DFT results

crystal & symmetry & case & method & remark & result \\
\hline
Zr$_3$SiO$_8$ & I-42m & antisite zirconium on the silicon sublattice ($\mathrm{Zr_{Si}}$), defect formation energy minimized over growth conditions & r2SCAN with HSE06 band edges & further charges may be stable & formation energy with Fermi level at valence band top (charge 0) 0.43 eV \\
ordered InAs$_{0.75}$P$_{0.25}$ & Pmm2 & antisite phosphorus on the indium sublattice ($\mathrm{P_{In}}$), 1a site, fractional coordinates 0, 0, 0, growth limit where the defect forms most readily & r2SCAN+rVV10 with HSE06 band edges & further charges may be stable & formation energy with Fermi level at valence band top (charge +2) 0.63 eV; formation energy with Fermi level at valence band top (charge +1) 1.23 eV \\
Pb2ZrTiO6 & R3m & As on Ti's site, in the growth that favours it most & r2SCAN with HSE06 band edges & - & formation energy with Fermi level at valence band top (charge -1) 4.19 eV \\
pabstite (BaSnSi3O9) & - & F on O's site, site 12l at 0.09 0.41 0.11, in the growth that favours it most & r2SCAN with HSE06 band edges & - & formation energy with Fermi level at valence band top (charge +1) -2.12 eV; formation energy with Fermi level at valence band top (charge 0) 2.69 eV; formation energy with Fermi level at valence band top (charge -1) 7.00 eV \\
Bi$_2$O$_3$ & P-42$_1$c & oxygen interstitial ($\mathrm{O_{i}}$), defect formation energy minimized over growth conditions & r2SCAN with HSE06 band edges & further charges may be stable & formation energy with Fermi level at valence band top (charge 0) 1.40 eV; formation energy with Fermi level at valence band top (charge -2) 4.32 eV \\
orthorhombic MgSiO$_3$ perovskite & - & substitutional aluminum on the silicon site ($\mathrm{Al_{Si}}$), defect formation energy minimized over growth conditions & r2SCAN with HSE06 band edges & further charges may be stable & formation energy with Fermi level at valence band top (charge +1) 1.21 eV; formation energy with Fermi level at valence band top (charge -1) 2.23 eV \\
CuBSe$_2$ & Pna2$_1$ & selenium interstitial ($\mathrm{Se_{i}}$), defect formation energy minimized over growth conditions & r2SCAN with HSE06 band edges & - & formation energy with Fermi level at valence band top (charge 0) 3.44 eV; formation energy with Fermi level at valence band top (charge -1) 5.74 eV; formation energy with Fermi level at valence band top (charge -2) 7.30 eV \\
Ba2AsSe3Br & Pnma & Se on As's site, in the growth that favours it most & r2SCAN+rVV10 with HSE06 band edges & further charges may be stable & formation energy with Fermi level at valence band top (charge +1) -0.18 eV; formation energy with Fermi level at valence band top (charge 0) 1.00 eV; formation energy with Fermi level at valence band top (charge -1) 2.33 eV; formation energy with Fermi level at valence band top (charge -2) 4.41 eV; formation energy with Fermi level at valence band top (charge -3) 6.35 eV \\
Ag$_4$K$_2$S$_3$ & C2/m & substitutional chlorine on the sulfur site ($\mathrm{Cl_{S}}$), 4i site at (0.35, 0, 0.46), under the growth conditions most favorable for the defect & r2SCAN with HSE06 band edges & - & formation energy with Fermi level at valence band top (charge +1) 0.65 eV; formation energy with Fermi level at valence band top (charge 0) 1.50 eV; formation energy with Fermi level at valence band top (charge -1) 2.53 eV \\
Sb$_2$AsS$_2$ & C2/m & interstitial hydrogen ($\mathrm{H_{i}}$), defect formation energy minimized over growth conditions & r2SCAN+rVV10 with HSE06 band edges & - & formation energy with Fermi level at valence band top (charge +1) 0.90 eV; formation energy with Fermi level at valence band top (charge 0) 1.54 eV; formation energy with Fermi level at valence band top (charge -1) 2.56 eV \\
SnLa$_2$S$_5$ & Pbam & antisite tin on the lanthanum sublattice ($\mathrm{Sn_{La}}$), defect formation energy minimized over growth conditions & r2SCAN with HSE06 band edges & - & formation energy with Fermi level at valence band top (charge -1) 1.32 eV \\
TaRuAs & F-43m & interstitial H, in the growth that favours it most & r2SCAN with HSE06 band edges & - & formation energy with Fermi level at valence band top (charge +1) 0.94 eV; formation energy with Fermi level at valence band top (charge -1) 3.38 eV \\
ZnMg$_5$O$_6$ & C2/m & magnesium vacancy ($\mathrm{V_{Mg}}$), Wyckoff site 4g, x = 0, y = 0.33, z = 0, growth conditions minimizing the defect's E$_{form}$ & r2SCAN with HSE06 band edges & further charges may be stable & formation energy with Fermi level at valence band top (charge +2) 4.09 eV; formation energy with Fermi level at valence band top (charge -1) 4.48 eV; formation energy with Fermi level at valence band top (charge -2) 6.14 eV \\
Sc$_4$C$_3$ & I-43d & substitutional phosphorus on the carbon site ($\mathrm{P_{C}}$), defect formation energy minimized over growth conditions & r2SCAN with HSE06 band edges & further charges may be stable & formation energy with Fermi level at valence band top (charge +1) 0.99 eV; formation energy with Fermi level at valence band top (charge 0) 2.00 eV \\
Hf$_3$CeO$_8$ & P-1 & substitutional nitrogen on the oxygen site ($\mathrm{N_{O}}$), 2i site at (0.01, 0.48, 0.12), under the growth conditions most favorable for the defect & r2SCAN with HSE06 band edges & - & formation energy with Fermi level at valence band top (charge +3) -1.94 eV; formation energy with Fermi level at valence band top (charge +2) -0.57 eV; formation energy with Fermi level at valence band top (charge 0) 3.19 eV; formation energy with Fermi level at valence band top (charge -1) 4.69 eV \\
B$_4$C & Cm & substitutional arsenic on the carbon site ($\mathrm{As_{C}}$), 2a site, fractional coordinates 0.2, 0, 0.99, growth limit where the defect forms most readily & r2SCAN with HSE06 band edges & - & formation energy with Fermi level at valence band top (charge +1) 1.68 eV; formation energy with Fermi level at valence band top (charge 0) 5.14 eV; formation energy with Fermi level at valence band top (charge -1) 8.04 eV \\